Simulation summary

r2SCAN with HSE06 band edges run on TiB2 contact to AlGaAs2(001) (remark: this method failed a lab check: a barrier's change between two contacts on one III–V crystal; this method failed a lab check: a barrier's change between two nitrides or other such compounds on Si or Ge) finished: Schottky barrier to the conduction band = 0.86 eV, Schottky barrier to the valence band = 0.88 eV
r2SCAN with HSE06 band edges run on Er3Si5 contact to GaP(110) (remark: this method failed a lab check: a barrier's change between two contacts on one III–V crystal; this method failed a lab check: a barrier's change between two nitrides or other such compounds on Si or Ge; 4f levels left out) finished: Schottky barrier to the conduction band = 1.12 eV, Schottky barrier to the valence band = 1.12 eV
r2SCAN+rVV10 with HSE06 band edges run on Cu(111) on NaF(110) (rock salt structure) finished: Schottky barrier to the conduction band = 3.75 eV
r2SCAN with HSE06 band edges run on WSi2 on AlGaSb2(001) (remark: this method failed a lab check: a barrier's change between two contacts on one III–V crystal; this method failed a lab check: a barrier's change between two nitrides or other such compounds on Si or Ge) finished: Schottky barrier to the conduction band = 0.55 eV, Schottky barrier to the valence band = 0.29 eV
r2SCAN+rVV10 with HSE06 band edges run on Pt3Ge2(100)/SrSiO3(11-1) interface (remark: this method failed a lab check: a barrier's change between two metals on one substrate) finished: Schottky barrier to the conduction band = 2.10 eV, Schottky barrier to the valence band = 4.36 eV
r2SCAN with HSE06 band edges run on Sc3Si5 contact to H-terminated diamond(111) (remark: this method failed its lab check) finished: Schottky barrier to the conduction band = 4.78 eV, Schottky barrier to the valence band = 0.51 eV
r2SCAN+rVV10 with HSE06 band edges run on Co(0001)/SnO2(110) finished: Schottky barrier to the conduction band = -0.21 eV
r2SCAN+rVV10 with HSE06 band edges run on Al(111)/Na2HgO2(001) interface (remark: this method failed a lab check: a barrier's change between two metals on one substrate) finished: Schottky barrier to the conduction band = 0.867 eV, Schottky barrier to the valence band = 1.92 eV
r2SCAN+rVV10 with HSE06 band edges run on VB2(10-12)/MgO(100) interface (remark: this method failed a lab check: a barrier's change between two metals on one substrate) finished: Schottky barrier to the conduction band = 2.93 eV, Schottky barrier to the valence band = 3.76 eV
r2SCAN+rVV10 with HSE06 band edges run on Cu(001) on Hf-ended SrHfO3(101) (orthorhombic perovskite structure) finished: Schottky barrier to the conduction band = 2.45 eV
r2SCAN with HSE06 band edges run on Zr3Ir contact to AlAs(001) (remark: this method failed its lab check) finished: Schottky barrier to the conduction band = 0.57 eV, Schottky barrier to the valence band = 1.42 eV
r2SCAN with hybrid band edges run on amorphous Ca0.6Ta0.4O1.6/4H-SiC gate stack (remark: a learned potential made the glass; this method failed a lab check: barrier for electrons) finished: conduction band discontinuity (Ca0.6Ta0.4O1.6 minus 4H-SiC) = 0.0340 eV
r2SCAN+rVV10 with HSE06 band edges run on Pt(111)/YF3(010) finished: Schottky barrier to the conduction band = 4.64 eV
r2SCAN+rVV10 with HSE06 band edges run on Fe(100)/CaGeN2(001) interface (remark: this method failed a lab check: a barrier's change between two metals on one substrate) finished: Schottky barrier to the conduction band = 1.81 eV, Schottky barrier to the valence band = 2.20 eV
r2SCAN with HSE06 band edges run on ZrCr2 contact to 4H-SiC(000-1) (remark: this method failed its lab check) finished: Schottky barrier to the conduction band = 1.80 eV, Schottky barrier to the valence band = 1.34 eV
r2SCAN+rVV10 with HSE06 band edges run on Fm-3m Fe3Al(100) on Fm-3m CoO(100) (remark: this method failed a lab check: a barrier's change between two metals on one substrate) finished: Schottky barrier to the conduction band = 2.05 eV, Schottky barrier to the valence band = 1.57 eV
r2SCAN+rVV10 with HSE06 band edges run on ErMg(111)/TiO2(101) [P42/mnm] interface, coincidence cell 2 (remark: this method failed a lab check: a barrier's change between two metals on one substrate; 4f levels left out) finished: Schottky barrier to the conduction band = 0.433 eV, Schottky barrier to the valence band = 2.94 eV
r2SCAN+rVV10 with HSE06 band edges run on NbRu(111)/PdP2O6(210) interface (remark: this method failed a lab check: a barrier's change between two metals on one substrate) finished: Schottky barrier to the conduction band = 3.08 eV, Schottky barrier to the valence band = 0.87 eV
r2SCAN+rVV10 with HSE06 band edges run on Pd4S(100)/CaNb2O6(100) interface (remark: this method failed a lab check: a barrier's change between two metals on one substrate) finished: Schottky barrier to the conduction band = 2.74 eV, Schottky barrier to the valence band = 2.54 eV
r2SCAN+rVV10 with HSE06 band edges run on HfRu(110)/cubic C(110) interface, coincidence cell 3 (remark: this method failed a lab check: a barrier's change between two metals on one substrate) finished: Schottky barrier to the conduction band = 4.04 eV, Schottky barrier to the valence band = 1.27 eV
r2SCAN+rVV10 with HSE06 band edges run on Pb(001)/YF3(001) finished: Schottky barrier to the conduction band = 4.33 eV
r2SCAN+rVV10 with HSE06 band edges run on Nb2C(100)/AgAlTe2(101) interface (remark: this method failed a lab check: a barrier's change between two metals on one substrate) finished: Schottky barrier to the conduction band = 1.11 eV, Schottky barrier to the valence band = 0.85 eV
r2SCAN with HSE06 band edges run on ScNiSi on AlN(0001) (remark: this method failed its lab check) finished: Schottky barrier to the conduction band = 2.91 eV, Schottky barrier to the valence band = 2.70 eV
r2SCAN+rVV10 with HSE06 band edges run on Nb(110)/Cu2CdGeTe4(001) interface (remark: this method failed a lab check: a barrier's change between two metals on one substrate) finished: Schottky barrier to the conduction band = 0.202 eV, Schottky barrier to the valence band = 0.323 eV